According to DFT (r2SCAN), iron thioaluminate (I-42m) has a θCW of -73 K.

According to r2SCAN+rVV10, C12H14CoN4O6 (P-1) has a θCW of -0.74 K.

According to DFT (r2SCAN), Cs7Fe4S8 (Cc) has a θCW of 70 K.

According to r2SCAN+U, Cu2NiO4 (C2/c) (remark: Some of its fitted couplings may be false, so none of these values can be relied on) has a θCW of -53 K.

At the r2SCAN+U level, BiFePaO6 (Cmm2) shows a θCW of -31 K.

According to r2SCAN+U, MnInCr2O6 (P1) has a θCW of 21 K.

At the DFT (r2SCAN) level, Ta2FeCo (Amm2) shows a θCW of -109 K.

According to DFT (r2SCAN), Sr2NiNbO6 (I4/m) has a θCW of 174 K.